{"compound": "cubic WV4Nb", "space_group": "No. 216", "method": "r2SCAN", "cell volume V (24 atoms) [Å³]": 349.4}
{"compound": "tetragonal MgZnRh2", "space_group": "No. 123", "method": "r2SCAN", "cell volume V [Å³]": 56.12, "number of formula units Z": 1, "volume per atom [Å³]": 14.03}
{"compound": "monoclinic Al13Pd7", "space_group": "No. 6", "method": "r2SCAN", "unit-cell volume (20 atoms) [Å³]": 322.6}
{"compound": "tetragonal TaTiC2", "space_group": "No. 123", "method": "PBE", "unit cell volume (4 atoms) [Å³]": 43.11}
{"compound": "hexagonal SnHgLu", "space_group": "No. 189", "method": "r2SCAN", "conventional cell volume (Z = 3) [Å³]": 221.3}
{"compound": "rhombohedral ZnSr", "space_group": "No. 166", "method": "r2SCAN+D3(BJ)", "conventional cell volume (hexagonal axes) [Å³]": 401.5, "number of atoms in the cell": 12}
{"compound": "cubic MoVNb2", "space_group": "No. 216", "method": "r2SCAN", "cell volume V (Z = 4) [Å³]": 258.0}
{"compound": "tetragonal Pd2Pt12MoV", "space_group": "No. 139", "method": "MACE-MPA-0 (machine-learned potential)", "volume of the unit cell (32 atoms) [Å³]": 494.4}
{"compound": "hexagonal AgCuLa2I", "space_group": "No. 187", "method": "r2SCAN+rVV10", "unit cell volume [Å³]": 145.0, "number of atoms in the cell": 5}
{"compound": "monoclinic MnCuOSe", "space_group": "No. 11", "method": "r2SCAN+rVV10", "volume of the unit cell [Å³]": 254.4, "number of formula units Z": 4, "volume per atom [Å³]": 15.90}
{"compound": "tetragonal AgLiB2Te4", "space_group": "No. 82", "method": "MACE-MPA-0 (machine-learned potential)", "remark": "doubtful: it relaxed to a cell whose proportions differ from the given one's by over 8%", "unit cell volume [Å³]": 385.2, "number of atoms in the cell": 16, "volume per atom [Å³]": 24.07}
{"compound": "Hg2Zn2S3Te", "space_group": "P3m1", "method": "r2SCAN", "unit cell volume [Å³]": 197.9, "number of atoms in the cell": 8, "volume per atom [Å³]": 24.74}